First-principles data

## tetragonal AlO₄Ta (I4₁md, No. 109), H interstitial defect, in the growth limit that most favours this defect
r²SCAN with HSE06 band edges results
formation energy with Fermi level at valence band top (charge +1): -1.78 eV
formation energy with Fermi level at valence band top (charge 0): 1.87 eV
formation energy with Fermi level at valence band top (charge -1): 6.13 eV

## rhombohedral B₆P (R-3m, No. 166), O atom occupying a P lattice site, in the growth limit that most favours this defect
r²SCAN with HSE06 band edges results
formation energy with Fermi level at valence band top (charge +1): 2.58 eV
formation energy with Fermi level at valence band top (charge 0): 3.04 eV
formation energy with Fermi level at valence band top (charge -1): 5.28 eV

## trigonal BaF₆GaIn (P3m1, No. 156), O atom occupying a F lattice site, 3d site at (0.83, 0.17, 0.47), at the chemical potential limit giving the lowest defect formation energy
r²SCAN with HSE06 band edges results
formation energy with Fermi level at valence band top (charge 0): 1.61 eV
formation energy with Fermi level at valence band top (charge -1): 3.02 eV

## Mg3Te2Se (Cc), Mn on Mg's site, site 4a at 0.03 0.42 0.02, in the growth that favours it most
r²SCAN+rVV10 with HSE06 band edges results
remark: further charges may be stable
formation energy with Fermi level at valence band top (charge -1): 3.69 eV

## K2Mg2AsP (P4mm), K vacancy, site 1a at 0 0 0, in the growth that favours it most
r²SCAN+rVV10 with HSE06 band edges results
formation energy with Fermi level at valence band top (charge 0): 1.30 eV
formation energy with Fermi level at valence band top (charge -1): 1.45 eV

## orthorhombic ordered In₀.₅Al₀.₅N (Pna2₁, No. 33), Al vacancy, in equilibrium with the competing phases the host would decompose into
r²SCAN with HSE06 band edges results
remark: further charges may be stable
formation energy with Fermi level at valence band top (charge +3): 2.25 eV
formation energy with Fermi level at valence band top (charge +2): 3.32 eV
formation energy with Fermi level at valence band top (charge +1): 4.95 eV
formation energy with Fermi level at valence band top (charge 0): 6.60 eV
formation energy with Fermi level at valence band top (charge -1): 8.56 eV
formation energy with Fermi level at valence band top (charge -2): 10.87 eV

## hexagonal ordered RbZnAs₀.₅P₀.₅ (P-6m2, No. 187), C atom occupying an As lattice site, in the growth limit that most favours this defect
r²SCAN+rVV10 with HSE06 band edges results
formation energy with Fermi level at valence band top (charge 0): 3.05 eV
formation energy with Fermi level at valence band top (charge -1): 3.19 eV

## monoclinic Ge₂S₄Si (P2₁/c, No. 14), Al atom occupying a Si lattice site, in the growth limit that most favours this defect
r²SCAN+rVV10 with HSE06 band edges results
formation energy with Fermi level at valence band top (charge +1): 0.92 eV
formation energy with Fermi level at valence band top (charge 0): 1.04 eV
formation energy with Fermi level at valence band top (charge -1): 1.72 eV

## rhombohedral OPYZn (R-3m, No. 166), C atom occupying a P lattice site, in the growth limit that most favours this defect
r²SCAN with HSE06 band edges results
formation energy with Fermi level at valence band top (charge 0): 2.42 eV
formation energy with Fermi level at valence band top (charge -1): 2.45 eV

## monoclinic Al₂Ca₄O₁₁Si₂ (C2, No. 5), Ti atom occupying an Al lattice site, in the growth limit that most favours this defect
r²SCAN with HSE06 band edges results
formation energy with Fermi level at valence band top (charge +1): -3.31 eV
formation energy with Fermi level at valence band top (charge 0): 0.94 eV
formation energy with Fermi level at valence band top (charge -1): 6.49 eV
formation energy with Fermi level at valence band top (charge -2): 12.59 eV
formation energy with Fermi level at valence band top (charge -3): 18.76 eV

## rhombohedral ordered GeTe₀.₂₅Se₀.₇₅ (R3m, No. 160), Ge vacancy, Wyckoff site 9b, x = 0.16, y = 0.84, z = 0.33, growth conditions minimizing the defect formation energy
r²SCAN+rVV10 with HSE06 band edges results
remark: Its formation energy is below zero at every Fermi level, so either the crystal takes up this defect in bulk, or a competing phase that would limit it isn't listed
formation energy with Fermi level at valence band top (charge 0): -0.17 eV
formation energy with Fermi level at valence band top (charge -1): -0.17 eV
formation energy with Fermi level at valence band top (charge -2): -0.16 eV

## monoclinic Ba₂S₄Ti (P2₁/m, No. 11), Ti self-interstitial, in the growth limit that most favours this defect
r²SCAN+rVV10 with HSE06 band edges results
formation energy with Fermi level at valence band top (charge +4): -3.12 eV
formation energy with Fermi level at valence band top (charge +3): -2.73 eV
formation energy with Fermi level at valence band top (charge +2): -1.47 eV
formation energy with Fermi level at valence band top (charge +1): 0.65 eV
formation energy with Fermi level at valence band top (charge 0): 3.31 eV
formation energy with Fermi level at valence band top (charge -1): 6.32 eV

## monoclinic FHfKS₂ (P2₁/m, No. 11), H interstitial defect, in the growth limit that most favours this defect
r²SCAN with HSE06 band edges results
formation energy with Fermi level at valence band top (charge +1): -0.51 eV
formation energy with Fermi level at valence band top (charge -1): 4.34 eV

## hexagonal CdS (P6₃mc, No. 186), H interstitial defect, in the growth limit that most favours this defect
r²SCAN+rVV10 with HSE06 band edges results
formation energy with Fermi level at valence band top (charge +1): 0.19 eV
formation energy with Fermi level at valence band top (charge -1): 4.08 eV

## ZnInGaO4 (R3m), Mg on Zn's site, in the growth that favours it most
r²SCAN with HSE06 band edges results
formation energy with Fermi level at valence band top (charge 0): -0.04 eV

## tetragonal Bi₂OS₂ (P4/nmm, No. 129), Pb atom occupying a Bi lattice site, 2c site (0.25, 0.25, 0.63), most favorable growth conditions for this defect
r²SCAN+rVV10 with HSE06 band edges results
remark: further charges may be stable
formation energy with Fermi level at valence band top (charge +1): 1.29 eV
formation energy with Fermi level at valence band top (charge 0): 1.06 eV
formation energy with Fermi level at valence band top (charge -1): 1.08 eV

## tetragonal LaOPZn (P4/nmm, No. 129), Mg atom occupying a La lattice site, in the growth limit that most favours this defect
r²SCAN with HSE06 band edges results
formation energy with Fermi level at valence band top (charge 0): 2.11 eV
formation energy with Fermi level at valence band top (charge -1): 2.12 eV

## orthorhombic RhS₃Sb (Pnma, No. 62), Sn atom occupying a Sb lattice site, in the growth limit that most favours this defect
r²SCAN with HSE06 band edges results
remark: further charges may be stable
formation energy with Fermi level at valence band top (charge -1): 0.89 eV

## carlfriesite (CaO₈Te₃), Te vacancy, at (0.22, 0.09, 0.86), Wyckoff 8f, defect E_form minimized over allowed chemical potentials
r²SCAN with HSE06 band edges results
remark: further charges may be stable
formation energy with Fermi level at valence band top (charge -3): 10.40 eV
formation energy with Fermi level at valence band top (charge -4): 12.22 eV

## SrAl2O4 (P63), O vacancy, site 6c at 0.09 0.37 0.51, in the growth that favours it most
r²SCAN with HSE06 band edges results
remark: further charges may be stable
formation energy with Fermi level at valence band top (charge +2): -6.30 eV
formation energy with Fermi level at valence band top (charge +1): -2.56 eV
formation energy with Fermi level at valence band top (charge 0): 0.82 eV

## orthorhombic Ca₄MgN₆Si₂ (Fddd, No. 70), O atom occupying a N lattice site, lattice site 32h, frac. coords 0.09 0.37 0.45, in the growth limit where the defect forms most readily
r²SCAN with HSE06 band edges results
remark: further charges may be stable
formation energy with Fermi level at valence band top (charge +1): -1.23 eV
formation energy with Fermi level at valence band top (charge -1): 6.14 eV

## 2H-AgCoO₂ (P6₃/mmc, No. 194), Ag vacancy, in the growth limit that most favours this defect
r²SCAN with HSE06 band edges results
formation energy with Fermi level at valence band top (charge 0): 0.94 eV
formation energy with Fermi level at valence band top (charge -1): 2.26 eV

## hexagonal Cl₄ErH₂Pr (P-6m2, No. 187), Pr vacancy, in equilibrium with the competing phases the host would decompose into
r²SCAN+rVV10 with HSE06 band edges results
remark: further charges may be stable
formation energy with Fermi level at valence band top (charge +1): 3.06 eV
formation energy with Fermi level at valence band top (charge 0): 6.02 eV
formation energy with Fermi level at valence band top (charge -1): 7.46 eV
formation energy with Fermi level at valence band top (charge -2): 12.80 eV
formation energy with Fermi level at valence band top (charge -3): 16.70 eV

## hexagonal Mg₂O₈Ti₃ (P6₃mc, No. 186), Mg self-interstitial, in the growth limit that most favours this defect
r²SCAN with HSE06 band edges results
remark: further charges may be stable
formation energy with Fermi level at valence band top (charge +2): -6.79 eV